{"compound": "sulfur", "space_group": "P3₁21", "method": "LDA", "conventional cell volume [Å³]": 62.53, "number of atoms in the cell": 3, "volume per atom [Å³]": 20.84}
{"compound": "Ba4S3Te", "space_group": "Pmmm", "method": "LDA", "conventional cell volume [Å³]": 267.1, "number of atoms in the cell": 8}
{"compound": "PtSSe", "space_group": "P3m1", "method": "PBE+D3(BJ)", "conventional cell volume (6 atoms) [Å³]": 118.2}
{"compound": "O₁₅Sb₅Ta₃", "space_group": "Pnc2", "method": "r2SCAN+rVV10", "conventional cell volume (46 atoms) [Å³]": 660.6, "volume per atom [Å³]": 14.36}
{"compound": "rutile manganese(II) fluoride", "method": "PBE+U", "conventional cell volume [Å³]": 81.89, "number of formula units Z": 2}
{"compound": "Ag₂CdHfS₂Te₂", "space_group": "Fmm2", "method": "vdW-DF3-opt2", "conventional cell volume [Å³]": 908.8, "number of formula units Z": 4}
{"compound": "tetragonal lead titanate", "method": "PET-MAD-S 1.6 (machine-learned potential)", "conventional cell volume (Z = 1) [Å³]": 65.36}
{"compound": "Be₅Co₂Fe₈Si₅", "space_group": "I4/m", "method": "r²SCAN", "conventional cell volume (Z = 2) [Å³]": 388.4}
{"compound": "Ba2CaMgGe2", "space_group": "Pmc21", "method": "r²SCAN", "conventional cell volume [Å³]": 370.2, "number of atoms in the cell": 12}
{"compound": "Bi₂Rh₅Ta", "space_group": "I4/mmm", "method": "r²SCAN", "conventional cell volume [Å³]": 314.7, "number of formula units Z": 2}
{"compound": "FeHfMnN₃", "space_group": "R3m", "method": "r²SCAN", "conventional cell volume (hexagonal axes) [Å³]": 209.7, "number of atoms in the cell": 18}
{"compound": "LiAcTl2", "space_group": "Fm-3m", "method": "r²SCAN", "conventional cell volume [Å³]": 470.6, "number of formula units Z": 4, "volume per atom [Å³]": 29.41}
{"compound": "InOSc₂", "space_group": "Cmcm", "method": "r2SCAN+rVV10", "conventional cell volume (16 atoms) [Å³]": 277.0, "volume per atom [Å³]": 17.31}
{"compound": "GeO₃Ti", "space_group": "P4mm", "method": "MACE-MPA-0 (machine-learned potential)", "conventional cell volume (Z = 1) [Å³]": 67.29}
{"compound": "Ba2SbAs", "space_group": "P212121", "method": "r²SCAN", "conventional cell volume [Å³]": 642.4, "number of formula units Z": 4}
{"compound": "BiNaO₃Sr", "space_group": "P2₁/c", "method": "r2SCAN+rVV10", "conventional cell volume (Z = 4) [Å³]": 389.8}